Tl₃BrF₂ (P2₁/m, no. 11) | r2SCAN+rVV10 | calculated energy band gap: 3.20 eV
Sn₂GeSe₆, nanosheet, biaxially strained in plane by -0.5% | PBEsol | energy relative to the unstrained structure: 0.677 meV/atom | mean normal membrane stress (tension positive): -0.453 N/m
NaSbSe₂ (R-3m, no. 166) | r²SCAN | mass density: 4.86 g cm⁻³ | E_compound − E_competing phases: 33 meV/atom | cohesive energy: 2.89 eV per atom; vs experiment: NaSbSe2 (β, NaCl type, high-temperature modification, Fm-3m): density 4.68 g/cm³ (directly measured, not X-ray density)
F-43m GaAs(110) on F-43m AlP(110) | r2SCAN+rVV10 with HSE06 band edges | VBM of GaAs relative to AlP: 1.20 eV
Ti₄Co₃Ni (Amm2, no. 38) | vdW-DF-cx | DOS near E_F (about ±0.2 eV): 0.788 states/eV per atom
BaTeO₄ (P2₁/c, no. 14), temperature: 600 K | r²SCAN | phonon thermal conductivity (κ_ph): 1.2 W/(m K) | lattice thermal conductivity κ_l in the absence of isotopic disorder: 1.2 W/(m K) | lattice thermal conductivity at a crystallite size of 100 nm: 1.0 W/(m K) | lattice thermal diffusivity: 0.52 mm²/s | C_V: 2.26 MJ/(m³ K) | anharmonic phonon linewidth as a percentage of phonon frequency (weighted by heat capacity): 3.9
Cu₂InGaSe₄ (I-42m, no. 121), conduction electrons | HSE06 + SOC | thermoelectric power (TEP) at 600 K with doping of 1e+18 per cubic centimetre: -295 μV K⁻¹ | thermoelectric power (TEP) at 600 K with doping of 1e+19 per cubic centimetre: -128 μV K⁻¹ | thermoelectric power (TEP) at 600 K with doping of 1e+20 per cubic centimetre: -65 μV K⁻¹
rhombohedral alite (Ca₃SiO₅), p-type carriers | HSE06 + SOC | thermoelectric power (TEP) at 300 K with doping of 1e+18 per cubic centimetre: 666 μV K⁻¹ | thermoelectric power (TEP) at 300 K with doping of 1e+19 per cubic centimetre: 468 μV K⁻¹ | thermoelectric power (TEP) at 300 K with doping of 1e+20 per cubic centimetre: 274 μV K⁻¹ | thermoelectric power (TEP) at 300 K with doping of 1e+21 per cubic centimetre: 100 μV K⁻¹
ZrTiTe₄ (P2/m, no. 10) | r2SCAN+rVV10 | formation energy from the elements: -0.93 eV per atom
Sr4RhPd (C2/c) | r²SCAN | elastic constant C11: 55.0 GPa | elastic constant C12: 13.2 GPa | elastic constant C13: 17.0 GPa | elastic constant C22: 48.0 GPa | elastic constant C23: 17.1 GPa | elastic constant C33: 56.1 GPa
CdBeS₂ (Pna2₁, no. 33), V_S, Wyckoff position 4a at (0.11, 0.15, 0.59), chemical potentials most favourable to the defect | r2SCAN with HSE06 band edges (remark: further charges may be stable) | formation energy with the Fermi level at midgap: 1.61 eV
MgHfPtZn (P4₂/mmc, no. 131), under biaxial strain of +2.4% in the (001) plane | r²SCAN | strain perpendicular to the (001) plane: -3.702 %
WRu₃(10-10) surface (P6₃/mmc, no. 194), 2 Ru termination above WRu | r²SCAN | vacuum work function: 4.76 eV
Pb₃P₆O₆N₈ (P-3, no. 147) | HSE06 | calculated energy band gap: 4.03 eV
FeScIrO₆ (P-31c, no. 163) | r2SCAN+U | band gap pressure coefficient: -8.3 meV/GPa | calculated volumetric deformation potential of the energy gap: 1.45 eV | calculated direct-gap volume deformation potential a_V: 1.27 eV | logarithmic derivative of the magnetic moment with respect to volume: 0.28 | inverse volume compressibility: 176 GPa
Mg4Se3S (Pmn21), electrons | HSE06 + SOC | thermoelectric power (TEP) at 300 K with doping of 1e+18 per cubic centimetre: -302 μV K⁻¹ | thermoelectric power (TEP) at 300 K with doping of 1e+20 per cubic centimetre: -33 μV K⁻¹